Calculated properties

Li3BN2 in P21/c, holes | HSE06 + spin-orbit coupling | Seebeck coefficient at 600 K and a carrier concentration of 1e+18 cm⁻³ 723 μV/K | Seebeck coefficient at 600 K and a carrier concentration of 1e+19 cm⁻³ 525 μV/K | Seebeck coefficient at 600 K and a carrier concentration of 1e+20 cm⁻³ 328 μV/K | Seebeck coefficient at 600 K and a carrier concentration of 1e+21 cm⁻³ 144 μV/K
PbTiO₃ (lead titanium oxide) in C2/c | r2SCAN | 6s orbital population per Pb atom (occupied states) 1.8 | normalized first moment of the occupied Pb 6s projected density of states about the VBM -5.45 eV | 6p orbital population per Pb atom (occupied states) 1.0 | normalized first moment of the occupied Pb 6p projected density of states about the VBM -2.55 eV | 3d orbital population per Ti atom (occupied states) 2.0 | normalized first moment of the occupied Ti 3d projected density of states about the VBM -3.16 eV
sodalite-type Mg₄P₆N₁₂S, sulfur self-interstitial (Sᵢ) | r²SCAN with HSE06 band edges | N_unpaired (q = +1) 1 | N_unpaired (q = 0) 0.00 | N_unpaired (q = -1) 1 | N_unpaired (q = -2) 0.00
Sr₈Sb₄OF₂ in I4/mmm | r²SCAN+rVV10 shifted to the HSE06 gap | calculated offset of the absorption onset above the band gap 0.13 eV | direct absorption edge (α = 10 μm⁻¹) 2.52 eV | absorption coefficient at 589 nm from direct transitions 5.6 per μm | maximum theoretical PV efficiency for a 0.5-micrometer-thick absorber (direct absorption only) 27.3 %
LaScW₂C₃ (lanthanum scandium tungsten carbide) in Cm | r2SCAN | spectral width of the indefinite-permittivity range 0.00 eV | average interband dielectric loss factor ε″ over the 800–2500 nm band 36
Dion–Jacobson RbNdTa₂O₇ in P4/mmm, electron transport | r²SCAN + spin-orbit coupling | Seebeck coefficient at 900 K and a carrier concentration of 1e+18 cm⁻³ -595 μV/K | Seebeck coefficient at 900 K and a carrier concentration of 1e+19 cm⁻³ -397 μV/K | Seebeck coefficient at 900 K and a carrier concentration of 1e+20 cm⁻³ -207 μV/K | Seebeck coefficient at 900 K and a carrier concentration of 1e+21 cm⁻³ -60 μV/K
Sr₃V₂O₈(0001)/Ta₂O₅(100) heterojunction | r²SCAN+rVV10 with HSE06 band edges | valence band offset (film relative to the substrate) 0.50 eV | conduction band offset (film relative to the substrate) 1.04 eV
Ti-Al-Sn compound Ti₂AlSn₃ in Amm2 | r2SCAN | average QTAIM charge of Ti 1.11 e | average QTAIM charge of Al 0.49 e | average QTAIM charge of Sn -0.91 e
Li₄TeO₅ in P1̄ | r2SCAN | elastic constant C11 204 GPa | elastic constant C12 21.0 GPa | elastic constant C13 35.7 GPa | elastic constant C22 174 GPa | elastic constant C23 40.5 GPa | elastic constant C33 200 GPa
Sr2ZnAl3 in Cm | r2SCAN | elastic constant C44 41.6 GPa | elastic constant C55 26.1 GPa | elastic constant C66 41.8 GPa | elastic constant C15 -5.4 GPa | elastic constant C25 4.8 GPa | elastic constant C35 -8.4 GPa
4H-SiC in P6₃mc, boron-magnesium pair (B_C–Mg_Si) | HSE06 (remark: B_C–Mg_Si(+3) can rearrange into a lower defect; B_C–Mg_Si can rearrange into a lower defect) | metastable trap level Et − Ev (+3/+2) 1.30 eV | metastable trap depth Ec − Et (+3/+2) 1.84 eV
C5H13Cl3N2Zn in P21 | r²SCAN+rVV10 | elastic constant C11 19.1 GPa | elastic constant C12 5.6 GPa | elastic constant C13 13.1 GPa | elastic constant C22 35.2 GPa | elastic constant C23 12.2 GPa | elastic constant C33 27.9 GPa